Simulation summary

Q: What does HSE06 hybrid DFT give for a barium dopant on a hafnium site neighboring a silicon dopant on a hafnium site (BaHf–SiHf) in monoclinic hafnium(IV) oxide (P2_1/c, monoclinic)?
A: The metastable transition level above valence band (-1/-2) is 1.84 eV and the metastable transition level below conduction band (-1/-2) is 3.85 eV.